{"compound": "SnIr3O8", "space_group": "Immm", "method": "GGA-PBEsol", "enthalpy of formation [eV per atom]": -1.0}
{"compound": "Ta2CSeS", "space_group": "Cm", "method": "rVV10", "density of states N(E) averaged over approximately EF ± 0.4 eV [states/eV per atom]": 0.235, "maximum phonon frequency at Γ (simulation cell) [cm⁻¹]": 603.6}
{"compound": "Ba2I3Br", "space_group": "C2/m", "method": "r2SCAN+rVV10", "nearest-neighbour Ba–Br distance [angstrom]": 3.25, "nearest-neighbour Ba–I distance [angstrom]": 3.44}
{"compound": "AuRu(SO4)2", "space_group": "P-1", "method": "r²SCAN", "net magnetic moment μ [Bohr magnetons per atom]": 0.0}
{"compound": "WFeCo4", "space_group": "F-43m", "method": "PET-OMat-S (machine-learned potential)", "Poisson's ratio (Hill)": 0.297, "speed of sound (longitudinal, polycrystalline) [km/s]": 5.239, "transverse elastic wave velocity in the polycrystal [km/s]": 2.814, "Debye temperature from elastic constants [K]": 412.9}
{"compound": "NiCoGa2", "space_group": "P4/mmm", "method": "GGA-PBEsol", "lowest zone-center optical phonon frequency (negative if imaginary) [cm⁻¹]": 140.6}
{"compound": "wurtz-stannite Cu2MnSiS4", "system": "temperature: 300 K", "method": "r²SCAN", "percentage ratio of third-order to harmonic forces under classical thermal sampling": 21, "100 × τ_4ph⁻¹/τ_total⁻¹ for heat-carrying modes": 13, "Wigner coherence term as a percentage of total κL": 4}
{"compound": "FeB", "space_group": "Cmcm", "system": "+6.75% shear strain between [100] and [001]", "method": "GGA-PBEsol", "net magnetic moment μ [Bohr magnetons per atom]": 0.6, "measured": "unstrained FeB (Pnma): saturation moment per atom 0.56 μB (extrapolated to 0 K)"}